Calculations on a defect pair of a C atom occupying a N lattice site and a Si-on-N antisite in beta-Si₃N₄ with PBE0 (remark: the host may rearrange around C_N–Si_N(+2)) yield a (2+/0) transition level above the valence band of 1.24 eV.
Calculations on KCe₂N₃ [P6₃/mmc] with r2SCAN yield a potassium electric field gradient (V_zz) of -4.37 ×10²¹ V/m², an asymmetry parameter η of the K EFG tensor of 0.00, an absolute value of the nuclear quadrupole coupling constant of potassium of 6.37 MHz, a highest K NQR frequency of 3.18 MHz, a cerium electric field gradient (V_zz) of 21.5 ×10²¹ V/m² and an asymmetry parameter η of the Ce EFG tensor of 0.00.
Calculations on Tl₂HgZn₂I₆ [P1̄] with r2SCAN+rVV10 yield an average volume of thallium atoms by Bader partitioning of 32.3 Å^3, an average volume of mercury atoms by Bader partitioning of 38.8 Å^3, an average volume of zinc atoms by Bader partitioning of 15.0 Å^3 and an average volume of iodine atoms by Bader partitioning of 46.4 Å^3.
Calculations on NaHS [I4/m] (+2.4% biaxial strain in the (001) plane, other dimensions held) with LDA yield an elastic strain energy of 3.801 meV/atom and a half-trace of the in-plane stress tensor (compression negative) of 1.438 GPa.
With PBEsol, we obtain for BaY2O4 [Fd-3m] a mean atomic volume of 17.2 Å3/atom.
Calculations on Ag₃NbO₄ [C2/c] with r2SCAN shifted to the HSE06 gap yield a theoretical E_onset − E_g of 0.52 eV, an E_onset (direct absorption, α = 10/μm) of 3.19 eV, a direct optical absorption coefficient α at λ = 589 nm of 0.00 per μm and a theoretical maximum power conversion efficiency of a 0.5 μm thick solar cell from direct absorption of 8.2 %.
With r2SCAN, we obtain for Ti₂Ni₂AlBi [I4̄2d] a pressure derivative of the band gap of 6.2 meV/GPa, a theoretical band gap volume deformation potential of -0.79 eV, a theoretical volume deformation potential of the minimum direct band gap of -0.79 eV and a K of 128 GPa.
Calculations on hole transport in RbCuPdSe₅ [P2₁/m] with r2SCAN with spin–orbit coupling (remark: The undoped crystal's own electrons and holes change the coefficient by 10 μV/K or more up to 10¹⁸ per cm³ at 900 K, and the second set's often at heavier doping and lower temperature too. Those values hang on the gap, and on giving electrons and holes the same relaxation time. r2SCAN usually makes a gap too narrow. HSE06 gives these bands a gap of 1.75 eV) yield a Seebeck coefficient S at T = 600 K and doping concentration 1e+18 cm⁻³ of 719 μV K⁻¹, a Seebeck coefficient S at T = 600 K and doping concentration 1e+19 cm⁻³ of 521 μV K⁻¹, a Seebeck coefficient S at T = 600 K and doping concentration 1e+20 cm⁻³ of 324 μV K⁻¹ and a Seebeck coefficient S at T = 600 K and doping concentration 1e+21 cm⁻³ of 138 μV K⁻¹.
Calculations on Y₂VPt₃ [R3̄m] with PET-OMat-S (machine-learned potential) yield a mean atomic volume of 18.6 Å3/atom.
Calculations on the (001) facet of arsenopyrite-type RhP₂ [P2₁/c] with r2SCAN (remark: perhaps lowered by a distortion) yield a surface formation energy of 1.20 J m-2.
Calculations on BiRh₃S₆ [P2₁/c] with r2SCAN+rVV10 yield a decomposition energy (negative if stable) of 40 meV/atom.
Calculations on K₃ZnNi₂F₉ [P3̄m1] with r2SCAN+U yield an electron occupation of the 3p subshell per potassium atom of 6.0, a centre of gravity of the occupied K 3p states with respect to the top of the valence band of -10.42 eV, an electron occupation of the 3d subshell per zinc atom of 10, a centre of gravity of the occupied Zn 3d states with respect to the top of the valence band of -3.04 eV, an electron occupation of the 3d subshell per nickel atom of 8.1 and a centre of gravity of the occupied Ni 3d states with respect to the top of the valence band of -1.44 eV.
With r2SCAN, we obtain for Sr₃Al₂O₆ [I4/mmm] a mean atomic volume of 12.9 Å3/atom.
With r2SCAN, we obtain for La₂AgAl₃ [P6₃/mmc] an average Bader charge of La of 1.07 e, an average Bader charge of Ag of -1.24 e and an average Bader charge of Al of -0.30 e.
With PBEsol, we obtain for Y₅RhAu₄ [P4/mmm] an electronic DOS in a window of about ±0.4 eV centered on the Fermi energy of 0.676 states/eV per atom.
With r2SCAN, we obtain for UAs₂ [Pnma] a magnetic moment of 0.67 μB/atom.
With r2SCAN+rVV10, we obtain for TiPt₃S₃Se₅ [Pm] a theoretical minimum direct band gap of 0.421 eV.
With r2SCAN+rVV10, we obtain for Fd-3m Pd13Te3(100) on Pm-3m Ti3AlN(100) an interfacial work of separation of 4.15 J m-2, a shortest interatomic distance across the interface of 2.44 angstrom and a contact potential difference (CPD) of 0.56 eV.
Calculations on CaAu₄Ge₂ [C2/m] with r2SCAN yield an electron occupation of the 5d subshell per gold atom of 9.7, an E_F-referenced center of mass of the occupied Au 5d partial DOS of -4.67 eV, an electron occupation of the 4s subshell per germanium atom of 1.5, an E_F-referenced center of mass of the occupied Ge 4s partial DOS of -9.12 eV, an electron occupation of the 4p subshell per germanium atom of 3.2 and an E_F-referenced center of mass of the occupied Ge 4p partial DOS of -3.69 eV.
With r2SCAN+rVV10, we obtain for glassy Ge₀.₀₉Te₀.₈₄S₀.₀₇ (remark: a learned potential made the glass) a mass density of 5.42 g/cm³.
With HSE06, we obtain for ZnMnIn₂O₆ [R3] a theoretical minimum direct band gap of 3.49 eV.
Calculations on a Mg atom occupying a Na lattice site in CsNa₈B₂₁O₃₆ [I4̄] (8g site at (0.1, 0.39, 0.95)) with r2SCAN with HSE06 band edges (remark: further charges may be stable) yield an emission bandwidth at 300 K for hole capture by a center of charge 0 of 1.24 eV.
With r2SCAN+U shifted to the HSE06 gap, we obtain for Sr₂VMoO₆ [Cmme] a refractive index at 589 nm for light polarized along a of 0.64, a refractive index along the b axis at 589 nm of 2.79 and a refractive index n in the crystallographic c direction at λ = 589 nm of 0.77.
With r2SCAN+rVV10, we obtain for C₁₆H₆N₄O₄ [P2₁] a hull distance of 483 meV/atom, an atomization energy per atom of 5.53 eV/atom and a ρ of 1.69 g/cm³.